formula & space group & theory & result \\
\hline
K3VO4 & I-42m, tetragonal & PET-MAD-S 1.6 (machine-learned potential) & volume of the conventional unit cell (Z = 2) 321.2 Å³; volume per atom 20.07 Å³ \\
HgSn7(SCN)8F8 & Cm, monoclinic & HSE06+D3 & unit cell volume (80 atoms) 1517 Å³ \\
L12 Ni3Pd & - & LAK & unit cell volume 50.33 Å³; number of formula units Z 1 \\
Hf2SiN4 & Fd-3m, cubic & rSCAN & conventional cell volume 645.0 Å³; number of formula units Z 8 \\
Ru6Ge2Si & P-6, hexagonal & GGA-PBEsol & unit cell volume (9 atoms) 124.5 Å³ \\
SnGeS3 & P21/c & HSE06+D3 & volume of the conventional unit cell 464.8 Å³; number of formula units Z 4; volume per atom 23.24 Å³ \\
WSBr4 & I4 & r²SCAN+rVV10 & volume of the unit cell 365.3 Å³; number of formula units Z 2; volume per atom 30.44 Å³ \\
Sc2Zn3Al & P63/mmc, hexagonal & MACE-MPA-0 (machine-learned potential) & cell volume 204.4 Å³; number of formula units Z 2 \\
AgAl4 & I4/mmm, tetragonal & r²SCAN & unit cell volume (10 atoms) 161.2 Å³ \\
Pd2Pt3Al3 & Immm, orthorhombic & r²SCAN & unit-cell volume (16 atoms) 232.0 Å³ \\
PtAu & Pmmn, orthorhombic & EAM (force field) & unit cell volume 68.26 Å³; number of atoms in the cell 4; volume per atom 17.07 Å³ \\
chalcopyrite AgAlTe2 & - & r²SCAN & cell volume V 491.5 Å³; number of formula units Z 4 \\